Calculated properties

Q: What does MACE-MPA-0 (machine-learned potential) give for CrK$_2$O$_4$ (space group Cmcm, orthorhombic)?
A: The volume of the conventional unit cell is 530.9 Å³ and the number of atoms in the cell is 28.

Q: What does DFT-r2SCAN give for AsSO (space group I4/mmm, tetragonal)?
A: The volume of the conventional unit cell is 179.5 Å³ and the number of atoms in the cell is 12.

Task: estimate the DFT (LDA) result for Sn4Se5S3 (space group P1).
Answer: volume of the conventional unit cell (12 atoms) 329.5 Å³

Task: estimate the DFT-r2SCAN result for TiFeGe (space group Amm2).
Answer: volume of the conventional unit cell 253.4 Å³ and number of formula units Z 6

Q: What does r²SCAN+D3(BJ) give for RhCs$_4$O$_4$ (space group I4/m, tetragonal) (remark: not the ground state)?
A: The volume of the conventional unit cell is 434.5 Å³, the number of atoms in the cell is 18 and the volume per atom is 24.14 Å³.

Q: What does DFT-r2SCAN give for HgPd$_{31}$La$_{16}$B$_{32}$C$_{16}$ (space group I$\bar{4}$2m, tetragonal)?
A: The volume of the conventional unit cell (Z = 2) is 2596 Å³.

Task: estimate the PET-OMat-S+D3(BJ) (machine-learned potential) result for AuScBr4 (space group C2/m).
Answer: volume of the conventional unit cell 350.1 Å³, number of atoms in the cell 12 and volume per atom 29.18 Å³

Task: estimate the DFT-r2SCAN result for HfAg$_3$Te$_4$ (space group P$\bar{4}$3m, cubic).
Answer: volume of the conventional unit cell (Z = 1) 267.3 Å³

Task: estimate the DFT-r2SCAN result for TiWCo4 (space group Pmma) (remark: doubtful).
Answer: volume of the conventional unit cell 148.3 Å³, number of atoms in the cell 12 and volume per atom 12.36 Å³

Task: estimate the SevenNet-0 (machine-learned potential) result for Co$_2$BaPAs (space group I4mm, tetragonal).
Answer: volume of the conventional unit cell 190.7 Å³ and number of formula units Z 2

Task: estimate the SevenNet-0 (machine-learned potential) result for Ga$_2$Ni$_2$N (space group P4/mmm, tetragonal).
Answer: volume of the conventional unit cell 58.12 Å³ and number of atoms in the cell 5

Q: What does DFT-PBEsol give for SnRuMn$_2$Sc$_2$ (space group C2/m, monoclinic)?
A: The volume of the conventional unit cell (Z = 2) is 188.7 Å³.

Q: What does DFT-r2SCAN give for ZnSn$_3$O$_4$ (space group Pm, monoclinic)?
A: The volume of the conventional unit cell is 156.5 Å³ and the number of formula units Z is 1.

Task: estimate the PET-MAD-S 1.6 (machine-learned potential) result for orthorhombic Al2InGaAs2Sb2 (space group Pmm2).
Answer: volume of the conventional unit cell (8 atoms) 218.3 Å³

Task: estimate the r²SCAN+rVV10 result for Sr$_2$P$_2$Se$_6$ (space group R$\bar{3}$, rhombohedral).
Answer: volume of the conventional unit cell (hexagonal axes, 30 atoms) 841.5 Å³

Task: estimate the r²SCAN+rVV10 result for Zr$_2$CI$_2$ (space group P$\bar{3}$m1, trigonal).
Answer: volume of the conventional unit cell (Z = 1) 114.6 Å³

Q: What does MACE-MPA-0 (machine-learned potential) give for Pt$_3$Ru$_6$Nb$_2$Ta (space group C2/m, monoclinic)?
A: The volume of the conventional unit cell (Z = 2) is 365.0 Å³.

Q: What does r²SCAN+U give for NbCoSr$_3$O$_7$ (space group P1, triclinic)?
A: The volume of the conventional unit cell is 652.8 Å³, the number of atoms in the cell is 48 and the volume per atom is 13.60 Å³.

Q: What does PET-OMat-S (machine-learned potential) give for Sn$_4$CoOs (space group I422, tetragonal)?
A: The volume of the conventional unit cell (Z = 2) is 233.8 Å³.

Q: What does r²SCAN+rVV10 give for Sc$_4$KO$_2$N$_3$ (space group R$\bar{3}$m, rhombohedral)?
A: The volume of the conventional unit cell (hexagonal axes) is 365.1 Å³, the number of atoms in the cell is 30 and the volume per atom is 12.17 Å³.

Q: What does r²SCAN+rVV10 give for ScTe$_2$ (space group P$\bar{3}$m1, trigonal)?
A: The volume of the conventional unit cell is 90.66 Å³, the number of atoms in the cell is 3 and the volume per atom is 30.22 Å³.

Task: estimate the vdW-DF2 result for alpha-Sn.
Answer: volume of the conventional unit cell (8 atoms) 332.9 Å³

Q: What does r²SCAN+rVV10 give for LaTe$_2$O$_5$Cl (space group Amm2, orthorhombic)?
A: The volume of the conventional unit cell (18 atoms) is 315.2 Å³ and the volume per atom is 17.51 Å³.

Q: What does GFN1-xTB (tight binding) give for GeCSi6 (space group Pm)?
A: The volume of the conventional unit cell is 153.8 Å³ and the number of atoms in the cell is 8.

Q: What does DFT-r2SCAN give for TiThO$_4$ (space group I4$_1$/amd, tetragonal)?
A: The volume of the conventional unit cell (Z = 4) is 357.8 Å³.

Q: What does DFT-PBEsol give for Mn$_5$Ti$_4$Y (space group P4/mmm, tetragonal)?
A: The volume of the conventional unit cell (Z = 1) is 140.1 Å³.

Q: What does DFT-PBE give for SnO$_2$ (space group Fd$\bar{3}$m, cubic)?
A: The volume of the conventional unit cell is 710.6 Å³, the number of formula units Z is 8 and the volume per atom is 29.61 Å³.

Task: estimate the HSEsol result for GaBi$_8$Ag$_7$Cs$_{16}$Cl$_{48}$ (space group Fm$\bar{3}$m, cubic).
Answer: volume of the conventional unit cell 9885 Å³ and number of formula units Z 4

Q: What does DFT-PBEsol give for Ga$_3$NbAl$_4$ (space group I4/mmm, tetragonal)?
A: The volume of the conventional unit cell (16 atoms) is 261.7 Å³.

Q: What does DFT-PBEsol give for ThLi$_2$GeSeS$_3$ (space group Pm, monoclinic)?
A: The volume of the conventional unit cell (Z = 1) is 167.2 Å³ and the volume per atom is 20.90 Å³.

Q: What does rev-vdW-DF2 give for LuN (space group Fm-3m)?
A: The volume of the conventional unit cell (Z = 4) is 105.4 Å³.

Task: estimate the DFT-PBEsol result for SnNiLa$_2$ (space group Pnma, orthorhombic).
Answer: volume of the conventional unit cell 429.2 Å³ and number of atoms in the cell 16